DFT results

Si (space group Im-3m) | r²SCAN | crystal density: 1.86 g/cm^3 | energy above the lowest-energy combination of other phases: 270 meV per atom [measured: Si (Fd-3m): density 2.34 g/cm³ (approximate)]